r2SCAN run on tetragonal CrW2V5 [#139] finished: E above hull = 44 meV atom⁻¹, cohesive energy (E_coh) = 5.35 eV atom⁻¹, DOS at EF = 1.07 per eV per atom, unrenormalized Sommerfeld coefficient γ0 = 20.16 mJ/(mol K²), crystallographic density Dx = 10.19 g/cm³, spin-orbit-corrected formation energy per atom = 0.004 eV atom⁻¹
r2SCAN run on CaPtAl4 [Cmcm] finished: E above hull = 71 meV atom⁻¹, cohesive energy (E_coh) = 4.35 eV atom⁻¹, DOS at EF = 0.28 per eV per atom, unrenormalized Sommerfeld coefficient γ0 = 4.02 mJ/(mol K²), crystallographic density Dx = 5.08 g/cm³, spin-orbit-corrected formation energy per atom = -0.662 eV atom⁻¹